{"compound": "MgZn2S3", "space_group": "R3m", "method": "DFT (PBEsol)", "cell volume V (hexagonal axes) [Å³]": 365.4, "number of formula units Z": 3}
{"compound": "CsCl-type cadmium oxide", "method": "DFT (r2SCAN)", "cell volume V [Å³]": 24.38, "number of atoms in the cell": 2}
{"compound": "Ga3NAs2", "space_group": "P3m1", "method": "DFT (PBE)", "cell volume V [Å³]": 119.1, "number of atoms in the cell": 6}
{"compound": "SnS", "space_group": "Pnma", "method": "vdW-DF-cx", "cell volume V (8 atoms) [Å³]": 189.4, "volume per atom [Å³]": 23.68}
{"compound": "BaNi2Cd", "space_group": "R-3m", "method": "DFT (PBEsol)", "cell volume V (hexagonal axes, 12 atoms) [Å³]": 265.4}
{"compound": "TbAg2Si2", "space_group": "I4/mmm", "method": "mBEEF", "cell volume V [Å³]": 183.5, "number of formula units Z": 2, "volume per atom [Å³]": 18.35}
{"compound": "cubic cesium silver bismuth bromide", "method": "r2SCAN+D3", "cell volume V (40 atoms) [Å³]": 1431, "volume per atom [Å³]": 35.77}
{"compound": "InGaCuO4", "space_group": "R3m", "method": "CHGNet 0.3.0 (machine-learned potential)", "cell volume V (hexagonal axes, Z = 3) [Å³]": 251.9}
{"compound": "B2 NiMn", "space_group": "Pm-3m", "method": "HISS", "cell volume V (2 atoms) [Å³]": 26.02}
{"compound": "Lu2Pd3S6", "space_group": "Im-3m", "method": "rev-vdW-DF2", "cell volume V (Z = 4) [Å³]": 1135}
{"compound": "3R-niobium diselenide", "method": "PBE+D3(BJ)", "cell volume V (hexagonal axes, Z = 3) [Å³]": 188.8}
{"compound": "KSeH", "space_group": "R3m", "method": "HSE06+D3", "cell volume V (hexagonal axes, Z = 3) [Å³]": 215.3}